Calculated properties

[r²SCAN] InAg5 (space group R32): energy above the hull (EAH) = 0.0 meV/atom, cohesive energy Ec = 2.83 eV atom⁻¹, total density of states (TDOS) at EF = 0.24 per eV per atom, γ_bare = 3.36 mJ/(mol K²), mass per unit volume = 10.09 g/cc
[r²SCAN] Pt4Ce3 (space group R-3): energy above the hull (EAH) = 4 meV/atom, cohesive energy Ec = 6.13 eV atom⁻¹, total density of states (TDOS) at EF = 1.30 per eV per atom, γ_bare = 21.49 mJ/(mol K²), mass per unit volume = 12.83 g/cc, E_form (SOC) = -1.137 eV atom⁻¹
[r²SCAN] BaSr3Ga (space group C2/m): energy above the hull (EAH) = 49 meV/atom, cohesive energy Ec = 2.22 eV atom⁻¹, total density of states (TDOS) at EF = 0.58 per eV per atom, γ_bare = 6.85 mJ/(mol K²), mass per unit volume = 3.38 g/cc
[r²SCAN] PdIr2Nb3 (space group P4/mmm): energy above the hull (EAH) = 32 meV/atom, cohesive energy Ec = 6.78 eV atom⁻¹, total density of states (TDOS) at EF = 0.79 per eV per atom, γ_bare = 11.16 mJ/(mol K²), mass per unit volume = 13.35 g/cc, E_form (SOC) = -0.499 eV atom⁻¹
[r2SCAN+rVV10] ScSr2As2 (space group Ibam): energy above the hull (EAH) = 86 meV/atom, cohesive energy Ec = 4.12 eV atom⁻¹, total density of states (TDOS) at EF = 0.16 per eV per atom, γ_bare = 1.90 mJ/(mol K²), mass per unit volume = 4.21 g/cc
[r²SCAN] Ba2Pt4Ge3Sb (space group P-4m2): energy above the hull (EAH) = 52 meV/atom, cohesive energy Ec = 4.91 eV atom⁻¹, total density of states (TDOS) at EF = 0.51 per eV per atom, γ_bare = 11.9 mJ/(mol K²), mass per unit volume = 10.64 g/cc, E_form (SOC) = -0.783 eV atom⁻¹
[r²SCAN] AlHf3B4 (space group Pmmm): energy above the hull (EAH) = 76 meV/atom, cohesive energy Ec = 6.78 eV atom⁻¹, total density of states (TDOS) at EF = 0.26 per eV per atom, γ_bare = 4.96 mJ/(mol K²), mass per unit volume = 10.57 g/cc, E_form (SOC) = -0.847 eV atom⁻¹
[r²SCAN] MoWTa3 (space group P-1): energy above the hull (EAH) = 27 meV/atom, cohesive energy Ec = 7.61 eV atom⁻¹, total density of states (TDOS) at EF = 0.81 per eV per atom, γ_bare = 9.50 mJ/(mol K²), mass per unit volume = 16.06 g/cc, E_form (SOC) = -0.113 eV atom⁻¹
[r²SCAN] IrTl2Na2O6 (space group C2/m): energy above the hull (EAH) = 37 meV/atom, cohesive energy Ec = 3.89 eV atom⁻¹, total density of states (TDOS) at EF = 0.25 per eV per atom, γ_bare = 6.5 mJ/(mol K²), mass per unit volume = 7.90 g/cc, E_form (SOC) = -1.107 eV atom⁻¹
[r²SCAN] Pd4CuAg (space group P4/mmm): energy above the hull (EAH) = 7 meV/atom, cohesive energy Ec = 3.92 eV atom⁻¹, total density of states (TDOS) at EF = 0.89 per eV per atom, γ_bare = 12.54 mJ/(mol K²), mass per unit volume = 11.23 g/cc
[r²SCAN] HfY2Si2 (space group P4/mbm): energy above the hull (EAH) = 103 meV/atom, cohesive energy Ec = 5.51 eV atom⁻¹, total density of states (TDOS) at EF = 0.75 per eV per atom, γ_bare = 8.80 mJ/(mol K²), mass per unit volume = 6.25 g/cc, E_form (SOC) = -0.724 eV atom⁻¹
[r²SCAN] ZnPt2Y4 (space group R-3m): energy above the hull (EAH) = 46 meV/atom, cohesive energy Ec = 5.08 eV atom⁻¹, total density of states (TDOS) at EF = 0.54 per eV per atom, γ_bare = 8.96 mJ/(mol K²), mass per unit volume = 8.04 g/cc, E_form (SOC) = -0.882 eV atom⁻¹
[r²SCAN] Ag4Sc3 (space group I4/mmm): energy above the hull (EAH) = 28 meV/atom, cohesive energy Ec = 3.62 eV atom⁻¹, total density of states (TDOS) at EF = 0.43 per eV per atom, γ_bare = 7.07 mJ/(mol K²), mass per unit volume = 6.89 g/cc
[r²SCAN] Ga2Ag2Ba3 (space group C2/m): energy above the hull (EAH) = 53 meV/atom, cohesive energy Ec = 2.85 eV atom⁻¹, total density of states (TDOS) at EF = 0.84 per eV per atom, γ_bare = 13.79 mJ/(mol K²), mass per unit volume = 5.46 g/cc
[r²SCAN] Zn5Cu4Ru (space group Pmmm): energy above the hull (EAH) = 44 meV/atom, cohesive energy Ec = 3.00 eV atom⁻¹, total density of states (TDOS) at EF = 0.24 per eV per atom, γ_bare = 5.6 mJ/(mol K²), mass per unit volume = 8.96 g/cc
[r²SCAN] Zr2N (space group I41/amd): energy above the hull (EAH) = 5 meV/atom, cohesive energy Ec = 6.76 eV atom⁻¹, total density of states (TDOS) at EF = 0.41 per eV per atom, γ_bare = 2.91 mJ/(mol K²), mass per unit volume = 6.62 g/cc